2H-LaBr2 [P63/mmc] | DFT-HSE06 | calculated band-gap energy: 1.17 eV
ZnCo2Ga [Fm-3m, No. 225] | WC | calculated band-gap energy: 0.00 eV
γ-barium metaphosphate | DFT-r2SCAN | calculated band-gap energy: 6.39 eV
V3Mn4Si [R-3m, No. 166], +2% uniaxial strain along [1-100] | DFT-PBEsol | calculated band-gap energy: 0.00 eV